Computed values

Au5CdAl2 in Immm; DFT-r2SCAN; unit cell volume 296.6 Å³; number of formula units Z 2